Calculated properties

compound, space group, case, method, remark, surface electron affinity χ [eV]
karelianite (vanadium(III) oxide), -, "(10-11) facet, 7.9 Å slab", HSE06 hybrid DFT, doubtful, 3.67
alpha-cesium perrhenate, I4₁/amd, "(0 0 1) facet, 7.3 Å slab", HSE06@PBE, -, 2.42
monoclinic CrSbP₂O₈, P2₁/m, "(0 0 1) facet, top layer O, then P, from the bulk band edges", r²SCAN+U, -, 6.98
monoclinic MoTaSe₄, Cm, "2D form, 2-layer stack", HSE06+D3(BJ), doubtful: this k-mesh is coarse for a metal, 5.36